Calculated properties

| crystal | symmetry | theory | remark | result |
|---|---|---|---|---|
| huntite-type yttrium gallium borate | R32 | r²SCAN | - | volume of the unit cell (hexagonal axes, 60 atoms) 574.8 Å³ |
| SnCd2S2Se | I4mm | r²SCAN | - | volume of the unit cell (Z = 2) 271.5 Å³ |
| carbon diselenide (CSe2) | Cmce | optB88-vdW | - | volume of the unit cell (Z = 4) 344.6 Å³ |
| Nb2Co | I4/mcm | r²SCAN | - | volume of the unit cell 184.7 Å³; number of atoms in the cell 12 |
| Nowotny–Juza LiCdP | - | revPBE | - | volume of the unit cell (Z = 4) 236.3 Å³ |
| MnWCoNi | Fmmm | MACE-MPA-0 (machine-learned potential) | - | volume of the unit cell (32 atoms) 392.5 Å³ |
| Ni5Cu2Ga | I4/mmm | r²SCAN | - | volume of the unit cell 176.0 Å³; number of atoms in the cell 16 |
| paramontroseite vanadium dioxide | - | r²SCAN | - | volume of the unit cell 126.6 Å³; number of atoms in the cell 12 |
| BaCo2Ga6Al3 | P6/mmm | r²SCAN | - | volume of the unit cell (Z = 1) 207.6 Å³ |
| EuNi4Cu | P63/mmc | r²SCAN | - | volume of the unit cell 166.7 Å³; number of formula units Z 2; volume per atom 13.89 Å³ |
| In2Al2PSb3 | Cmm2 | HSE12 | - | volume of the unit cell 468.4 Å³; number of formula units Z 2 |
| GaAl2As3 | Imm2 | PET-OMat-S (machine-learned potential) | - | volume of the unit cell (Z = 2) 283.6 Å³; volume per atom 23.63 Å³ |
| Ag2ZnSiSSe3 | Cm | BEEF-vdW | - | volume of the unit cell (16 atoms) 392.5 Å³ |
| Ge2SeS | Pmc21 | rev-vdW-DF2 | - | volume of the unit cell 177.5 Å³; number of formula units Z 2 |
| Pb2ZnF6 | Cmce | r²SCAN | - | volume of the unit cell 491.8 Å³; number of atoms in the cell 36 |
| bismuth scandate (BiScO3) | Pna21 | HSE | - | volume of the unit cell 270.0 Å³; number of atoms in the cell 20 |
| TaNbP2 | Imm2 | DFT-LDA | - | volume of the unit cell 122.6 Å³; number of formula units Z 2 |
| Ge5Si3 | Cm | GGA-PBE | - | volume of the unit cell 720.2 Å³; number of formula units Z 4 |
| PdSiSe3 | C2/m | r2SCAN+rVV10 | - | volume of the unit cell 477.6 Å³; number of formula units Z 4 |
| BaRh3Ga2 | P6/mmm | SevenNet-0 (machine-learned potential) | - | volume of the unit cell (Z = 1) 114.0 Å³ |
| chalcopyrite CuGaTe2 | I-42d | GGA-PBE | - | volume of the unit cell (Z = 4) 452.0 Å³ |
| AcScSO6 | P312 | r2SCAN+D3(BJ) | - | volume of the unit cell 115.6 Å³; number of atoms in the cell 9 |
| AgSnSb | F-43m | DFT-LDA | - | volume of the unit cell (12 atoms) 296.7 Å³ |
| BaAlAs2O8 | P-3m1 | r2SCAN+D4 | - | volume of the unit cell (12 atoms) 175.7 Å³ |
| CaI2 | P-3m1 | revPBE | it relaxed far from the starting structure | volume of the unit cell (Z = 1) 174.9 Å³ |
| Ca2AgWO6 | P21/c | r²SCAN | - | volume of the unit cell 250.8 Å³; number of atoms in the cell 20 |
| Ga7AlP3As5 | Cm | GGA-PBE | - | volume of the unit cell 723.1 Å³; number of atoms in the cell 32; volume per atom 22.60 Å³ |
| In2AlGa5B2P10 | Cm | GGA-PBEsol | - | volume of the unit cell (40 atoms) 776.2 Å³ |
| Al5P4Sb | R3m | GGA-PBEsol | - | volume of the unit cell (hexagonal axes) 660.4 Å³; number of formula units Z 3; volume per atom 22.01 Å³ |
| SnGeSi2O8 | Pm | rigid-ion Morse (force field) | - | volume of the unit cell 113.5 Å³; number of atoms in the cell 12; volume per atom 9.459 Å³ |
| SrHgAsI | R-3m | rVV10 | - | volume of the unit cell (hexagonal axes) 807.0 Å³; number of atoms in the cell 24 |
| SbAgSn2Al2 | P-6m2 | PET-OMat-S (machine-learned potential) | - | volume of the unit cell (Z = 1) 139.1 Å³; volume per atom 23.18 Å³ |